Simulation summary

Rb2Ag2TiSe4 (C222) by HSE -> calculated electronic band gap 2.1 eV